Computed values

Crystal & Symmetry & System & Functional & Remark & Result \\
\hline
Cu2ZnSnS4 & P-42c & at 300 K & DFT (r2SCAN) & - & upper cut-off frequency enclosing 50% of the integrated spectral thermal conductivity κ(ω) for 100 nm grains 50 cm^-1; upper cut-off frequency enclosing 90% of the integrated spectral thermal conductivity κ(ω) for 100 nm grains 103 cm^-1 \\
Ag$_{3}$Mn$_{2}$Br$_{8}$ & C2/m & - & r2SCAN+U+rVV10 & - & ω$_{p}$ 0.88 eV; root-mean-square Fermi velocity 1.26 ×10⁵ m/s; figure of merit ρ$_{0λ}$ 88.2 ×10⁻¹⁶ Ω m²; lowest plasma frequency ω$_{p}$ 0.24 eV; maximum plasma frequency 1.08 eV; product of bulk resistivity and mean free path (ρ$_{0λ}$) along the optimal axis 59.8 ×10⁻¹⁶ Ω m² \\
Ag$_{3}$SiF$_{7}$ & Cm & - & DFT (r2SCAN) & - & largest longitudinal piezoelectric stress constant 0.74 C m⁻²; maximum longitudinal g coefficient 512 mV m/N; largest squared thickness coupling factor 11.1 %; largest thickness-shear coupling k² 49.5 %; largest thin-film piezoelectric coefficient e$_{31}$,f 1.50 C m⁻²; largest energy harvesting figure of merit e$_{31}$,f²/ε 19.3 GPa \\
CdHg3Se3Te & R3m & As substituting for Te, 1 in 4 & DFT (r2SCAN) & doubtful & total spin magnetic moment of the cell 0.480 μ_B; largest local magnetic moment (spin contribution) 0.066 μ_B \\
Ag$_{25}$Bi$_{3}$O$_{18}$ & P-3 & - & DFT (r2SCAN) & - & B$_{0}$ 86 GPa \\
V$_{2}$RhSbO$_{6}$ & P1 & - & PBE+U & - & formation energy from the elements -1.86 eV per atom \\
Mo$_{2}$Pt$_{3}$Ag$_{3}$ & Amm2 & - & r2SCAN+SOC & - & N(E) within ~0.2 eV of E$_{F}$ 0.941 states/eV per atom \\
(110)-oriented Ba$_{3}$PbCl$_{4}$F$_{4}$ surface & P4mm & - & r2SCAN+rVV10 & - & surface energy 0.58 J/m^2 \\